First-principles data

With r2SCAN, we obtain for Ge1 Ru1 [Pm-3m, #221] a conventional cell volume (Z = 1) of 27.24 Å³. Calculations on K2 Pb1 S3 Se1 Th1 [Pm, #6] with PBEsol yield a conventional cell volume of 228.5 Å³, a number of atoms in the cell of 8 and a volume per atom of 28.56 Å³. With PBE, we obtain for Ge6 Lu1 Mn6 [P6/mmm, #191] a conventional cell volume of 187.1 Å³ and a number of formula units Z of 1. Calculations on Hf3TaAl2C2 [P3m1] with r2SCAN+rVV10 yield a conventional cell volume (8 atoms) of 126.2 Å³ and a volume per atom of 15.77 Å³.